Crystal; Symmetry; System; Theory; Result
tetragonal manganese(IV) fluoride; I4_1/a; calculated at 300 K; r2SCAN+U; "frequency below which heat is carried in 100 nm grains (50%) 49 cm-1; frequency below which heat is carried in 100 nm grains (90%) 174 cm-1"
CeH2CP2O6; C2/m; at 600 K; r2SCAN+U; frequency below which heat is carried in 100 nm grains (50%) 58 cm-1
Ca5TaN5; Pbcm; at 600 K; r2SCAN; "frequency below which heat is carried in 100 nm grains (50%) 71 cm-1; frequency below which heat is carried in 100 nm grains (90%) 220 cm-1"
orthorhombic palladium(IV) fluoride; Fdd2; calculated at 600 K; r2SCAN; "frequency below which heat is carried in 100 nm grains (50%) 56 cm-1; frequency below which heat is carried in 100 nm grains (90%) 171 cm-1"
orthorhombic ZnGaCrO4; Imma; calculated at 600 K; r2SCAN+U; "frequency below which heat is carried in 100 nm grains (50%) 95 cm-1; frequency below which heat is carried in 100 nm grains (90%) 255 cm-1"
monoclinic CuInAl4Se8; C2; calculated at 300 K; r2SCAN; "frequency below which heat is carried in 100 nm grains (50%) 42 cm-1; frequency below which heat is carried in 100 nm grains (90%) 82 cm-1"